crystal	symmetry	system	method	result
La2PtZn	No. 11	-	DFT (r2SCAN)	reflectance (450 nm) 42 %; reflectance (550 nm) 53 %; reflectance (633 nm) 62 %; reflectance (650 nm) 63 %
Tm3Ag3Sb4	I-43d	carriers: holes	PBEsol, with HSE06's band energies	hole mobility from full matrix elements, along the best axis 24 cm²/(V s); weighted hole mobility, the mobility times the density-of-states mass to the power 3/2 180 cm²/(V s); momentum relaxation time of holes 10 fs; size of the Seebeck coefficient with 10¹⁸ holes per cm³, by that model 620 μV/K; acoustic phonons' share of the holes' resistance, to the nearest 5% 10 %; holes' density-of-states mass on HSE06's bands 3.84 mₑ